Calculated properties

B2NP in P-6m2, hexagonal; rev-vdW-DF2; unit cell volume (Z = 1): 49.13 Å³; volume per atom: 12.28 Å³
RhV in Cmmm, orthorhombic; LDA; unit-cell volume (Z = 4): 103.1 Å³
Mg3SeS2 in Pm, monoclinic; PET-OMAD-S+D3(BJ) (machine-learned potential); unit cell volume (Z = 2): 275.5 Å³
SnCrRb2Br6 in I4/mmm, tetragonal; r2SCAN+U+rVV10; unit cell volume: 664.4 Å³; number of formula units Z: 2
Sc2BAlN4 in P3m1; PBEsol; unit cell volume (8 atoms): 89.53 Å³
AlRh2Ta in P4/mmm, tetragonal; rSCAN; cell volume V: 57.71 Å³; number of formula units Z: 1
OsMn in P63/mmc, hexagonal; r2SCAN; conventional cell volume (4 atoms): 54.32 Å³
H4POCl in Cm, monoclinic; r2SCAN+rVV10; conventional cell volume (Z = 2): 187.6 Å³
TiFe2O5 in C2/m, monoclinic; r2SCAN+U; volume of the conventional unit cell (Z = 8): 816.0 Å³; volume per atom: 12.75 Å³
D022 Al3Ta; r2SCAN; unit cell volume (Z = 2): 125.0 Å³
Y3Si3Cl2 in C2/m, monoclinic; r2SCAN+rVV10; cell volume V (32 atoms): 693.1 Å³
Cu4AgDy in I-4m2, tetragonal; SevenNet-l3i5 (machine-learned potential); cell volume (Z = 2): 182.6 Å³
Al4Ga2P3Sb3 in P-4m2, tetragonal; r2SCAN; unit cell volume: 294.7 Å³; number of atoms in the cell: 12
Ag3K3P2 in R-3m, rhombohedral; r2SCAN+rVV10; unit-cell volume (hexagonal axes): 617.3 Å³; number of formula units Z: 3; volume per atom: 25.72 Å³
CdAg2Li in Fm-3m, cubic; PBE; unit cell volume: 287.5 Å³; number of atoms in the cell: 16
OsW2B in Pnma, orthorhombic; r2SCAN; cell volume V (Z = 4): 206.1 Å³
PdSr2O3 in Immm, orthorhombic; r2SCAN; unit cell volume: 181.8 Å³; number of atoms in the cell: 12
MgGePBi in R3m, rhombohedral; PBE; unit cell volume (hexagonal axes): 316.8 Å³; number of atoms in the cell: 12; volume per atom: 26.40 Å³
Cu15Pt in P-6m2, hexagonal; r2SCAN+SOC; unit cell volume (16 atoms): 188.1 Å³
Sn2Ti3Mn3Li4O16 in Cm, monoclinic; r2SCAN+U; unit cell volume: 602.0 Å³; number of formula units Z: 2; volume per atom: 10.75 Å³
LaKCl4 in P4/mmm, tetragonal; LDA+SOC; unit-cell volume: 160.0 Å³; number of atoms in the cell: 6
TlSc2P in R-3m, rhombohedral; r2SCAN; volume of the unit cell (hexagonal axes, Z = 3): 264.1 Å³
ZnCd2BeTe4 in R3m, rhombohedral; PBEsol; unit-cell volume (hexagonal axes): 706.9 Å³; number of atoms in the cell: 24; volume per atom: 29.46 Å³
Ga3AsSb2 in Imm2, orthorhombic; r2SCAN; unit cell volume: 320.5 Å³; number of atoms in the cell: 12